Calculated properties

With SevenNet-l3i5 (machine-learned potential), we obtain for ScAgCuGa (F-43m) a unit cell volume of 263.0 Å³, a number of formula units Z of 4 and a volume per atom of 16.44 Å³.